First-principles data

DFT-r2SCAN gives a (110)-oriented surface of Mn2Au3Al intermetallic [P4mm, No. 99] (thickness t = 7.1 Å) (remark: doubtful: the cells may differ in a second way, such as a distortion that only some of them made, so their differences needn't come from the stated change) a distance between the top and bottom atomic planes of the slab of 5.090 angstrom and a shortest interatomic distance of 2.632 angstrom.